Computed values

At the DFT-r2SCAN level, Y2Sc2ZrP3 (P2_1/c, #14) shows a volume of the unit cell (32 atoms) of 645.8 Å³.
According to r2SCAN+U, MnBr3 (R-3c, #167) has a cell volume V (hexagonal axes) of 650.4 Å³, a number of formula units Z of 6 and a volume per atom of 27.10 Å³.
According to r2SCAN+rVV10, K2Sr4Ti5O14Cl2 (Fmm2, #42) has a unit cell volume (108 atoms) of 1450 Å³.
According to DFT-PBEsol, GaAlAsSb (P3m1, #156) has a unit cell volume of 205.8 Å³ and a number of atoms in the cell of 8.
At the r2SCAN+rVV10 level, Sc2MoMn (P4mm, #99) shows a cell volume of 71.18 Å³ and a number of atoms in the cell of 4.
At the DFT-r2SCAN level, Sr2Cd3GaSn4 (P-4m2) shows a volume of the conventional unit cell (Z = 1) of 280.7 Å³ and a volume per atom of 28.07 Å³.
At the DFT-PBEsol level, cubic Co3O4 (remark: not the ground state) shows a cell volume of 508.4 Å³ and a number of formula units Z of 8.
At the DFT-r2SCAN level, ScGe3 (Cmcm, #63) shows a volume of the conventional unit cell of 295.5 Å³ and a number of formula units Z of 4.
At the DFT-r2SCAN level, SrPdAl3 (I4mm, #107) shows a cell volume V (10 atoms) of 209.0 Å³.
According to BLYP, Sc2RuZn2 (I4/mmm, #139) has a unit-cell volume of 180.7 Å³ and a number of atoms in the cell of 10.
At the MACE-MPA-0 (machine-learned potential) level, TaWMo2 (P2/m, #10) shows a cell volume V of 65.49 Å³ and a number of atoms in the cell of 4.
At the DFT-r2SCAN level, Ni5GeSb (P4/mmm) shows a unit-cell volume of 90.58 Å³, a number of atoms in the cell of 7 and a volume per atom of 12.94 Å³.